Calculated properties

With r2SCAN+rVV10, we obtain for Te$_{5}$S (C2, no. 5) (temperature: 300) a largest principal value of the r2SCAN BTE lattice thermal conductivity tensor at 300 K of 1.88 W/mK, a mean κ$_{lat}$ at 300 K with no phonon–isotope scattering (r2SCAN phonon BTE) of 1.34 W/mK, a relative weight of four-phonon processes in the scattering of heat-conducting phonons at 300 K (r2SCAN Boltzmann transport) of 7.1 %, a cutoff MFP giving half of the total lattice thermal conductivity at 300 K by the BTE with the r2SCAN meta-GGA of 22.6 nm, a κ$_{L}$ along a at 300 K (BTE, r2SCAN) of 1.29 W/mK and a κ$_{lat}$,b (300 K, BTE, r2SCAN) of 0.84 W/mK.
Calculations on Zn3InGaO6 (R3m) with DFT-r2SCAN yield a largest principal value of the r2SCAN BTE lattice thermal conductivity tensor at 300 K of 27.74 W/mK.
With r2SCAN+rVV10, we obtain for tetragonal HgBeTe2 (No. 122) (temperature: 300) a largest principal value of the r2SCAN BTE lattice thermal conductivity tensor at 300 K of 1.78 W/mK, a mean κ$_{lat}$ at 300 K with no phonon–isotope scattering (r2SCAN phonon BTE) of 1.73 W/mK, a relative weight of four-phonon processes in the scattering of heat-conducting phonons at 300 K (r2SCAN Boltzmann transport) of 22.0 %, a cutoff MFP giving half of the total lattice thermal conductivity at 300 K by the BTE with the r2SCAN meta-GGA of 114.5 nm, a κ$_{L}$ along a at 300 K (BTE, r2SCAN) of 1.78 W/mK and a κ$_{lat}$,b (300 K, BTE, r2SCAN) of 1.78 W/mK.
Calculations on HgCd$_{2}$Se$_{2}$S (Cmc2$_{1}$, no. 36) with r2SCAN+rVV10 yield a largest principal value of the r2SCAN BTE lattice thermal conductivity tensor at 300 K of 1.08 W/mK.